Computed values

According to r2SCAN+U+rVV10, FeMoO4Cl (space group P4/nmm) has a unit cell volume of 226.1 Å³ and a number of formula units Z of 2.
According to HSE06 hybrid DFT, tetragonal InAlO2 (space group No. 122) has a conventional cell volume of 240.2 Å³ and a number of formula units Z of 4.